Cu4Au2Al (Cmmm)
functional: r²SCAN
width of the hyperbolic region: 0.00 eV
mean interband ε″ (800–2500 nm): 44

NiZnGa4 (P4/mcc)
functional: r²SCAN
width of the hyperbolic region: 0.00 eV
mean interband ε″ (800–2500 nm): 50